{"formula": "Ag2Cu2TiS4", "sg": "I-42m, No. 121", "xc": "hybrid DFT (HSE06)", "calculated band gap [eV]": 2.5}
{"formula": "MnNi6In", "sg": "P4/mmm, No. 123", "xc": "hybrid DFT (HSE06)", "calculated band gap [eV]": 0.0}
{"formula": "NO2", "sg": "P-1", "case": "at 1.5 GPa", "xc": "RS-DDH", "calculated band gap [eV]": 6.2}
{"formula": "MgWTe3O12", "sg": "P2, No. 3", "xc": "hybrid DFT (HSE06)", "calculated band gap [eV]": 2.4}
{"formula": "β-tantalum oxynitride", "xc": "evGW0", "calculated band gap [eV]": 3.1, "measured": "band gap 2.5 eV (approximate value)"}
{"formula": "MoN2F4", "sg": "P-1, No. 2", "xc": "hybrid DFT (HSE06)", "calculated band gap [eV]": 2.3}
{"formula": "C14H12O8S4", "sg": "P-1, No. 2", "xc": "GW (G₀W₀@r2SCAN)", "calculated band gap [eV]": 2.9}
{"formula": "RaSr2Ge2Si2Se", "sg": "I4cm, No. 108", "xc": "hybrid DFT (HSE06)", "calculated band gap [eV]": 1.2}